Simulation summary

Calculations on rhombohedral potassium iodate (space group R3m) with HSE06 yield a cell volume (hexagonal axes, 15 atoms) of 275.7 Å³.